DFT results

- Hg3Th (P63/mmc, no. 194): r2SCAN density 13.92 g/cm^3, formation energy with respect to competing phases -34 meV atom⁻¹, cohesion energy 2.14 eV/atom, DOS at the Fermi level 0.52 per eV per atom [lab value: Hg3Th (Ni3Sn type, P63/mmc): density 14.39 g/cm³ (calculated from X-ray lattice parameters)]
- Sr7Ge2Te2S7 (Pmn21): r2SCAN density 4.12 g/cm^3, formation energy with respect to competing phases 30 meV atom⁻¹, cohesion energy 4.43 eV/atom
- bunsenite (nickelous oxide): r2SCAN+U density 6.78 g/cm^3, formation energy with respect to competing phases -98 meV atom⁻¹ [lab value: density 6.67 g/cm³ (bunsenite)]
- TlH5P2O8 (C2/c, no. 15): r2SCAN+rVV10 density 3.73 g/cm^3, formation energy with respect to competing phases -5 meV atom⁻¹, cohesion energy 4.42 eV/atom
- CrRb3O3 (P63/mcm, no. 193): r2SCAN density 2.29 g/cm^3, cohesion energy 3.69 eV/atom
- V3BaNaO9 (P-6c2, no. 188): r2SCAN+rVV10 density 3.27 g/cm^3, formation energy with respect to competing phases 70 meV atom⁻¹, cohesion energy 5.81 eV/atom
- gallium(III) phosphate (GaPO4) (I-4, no. 82): PBE density 2.92 g/cm^3, formation energy with respect to competing phases -90 meV atom⁻¹, cohesion energy 5.21 eV/atom [lab value: GaPO4 (α-quartz homeotype, P3121): density 3.57 g/cm³ (single crystal, 298 K)]
- Fe2LuB2 (I4/mmm, no. 139), ISPIN = 1: r2SCAN density 8.96 g/cm^3, cohesion energy 5.48 eV/atom, DOS at the Fermi level 1.087 per eV per atom
- C5H4OS2 (P21, no. 4): revPBE+D3 density 1.63 g/cm^3
- BeCo2Ta (Fm-3m, no. 225): PBE density 10.77 g/cm^3, formation energy with respect to competing phases 15 meV atom⁻¹, cohesion energy 5.74 eV/atom, DOS at the Fermi level 0.45 per eV per atom
- lutetium tetraboride (LuB4) (P4/mbm, no. 127): r2SCAN density 7.43 g/cm^3, formation energy with respect to competing phases -94 meV atom⁻¹, cohesion energy 6.42 eV/atom, DOS at the Fermi level 0.09 per eV per atom [lab value: density 7.52 g/cm³ (tetragonal)]
- GaCsGe5AsTe (Amm2, no. 38): r2SCAN density 5.16 g/cm^3, cohesion energy 3.34 eV/atom, DOS at the Fermi level 0.186 per eV per atom
- Cd2Ba3O3S2 (R3m, no. 160): r2SCAN+rVV10 density 5.38 g/cm^3, formation energy with respect to competing phases 24 meV atom⁻¹, cohesion energy 4.48 eV/atom
- AuInTe2 (I-42d): r2SCAN+rVV10 density 7.18 g/cm^3, formation energy with respect to competing phases 40 meV atom⁻¹, cohesion energy 3.11 eV/atom, DOS at the Fermi level 0.00 per eV per atom
- Ni3GdB (Pm-3m, no. 221): r2SCAN density 8.86 g/cm^3, formation energy with respect to competing phases 138 meV atom⁻¹, cohesion energy 5.15 eV/atom, DOS at the Fermi level 0.81 per eV per atom
- Pt4Ti3Sb4 (P-43m, no. 215): r2SCAN density 9.95 g/cm^3, cohesion energy 5.11 eV/atom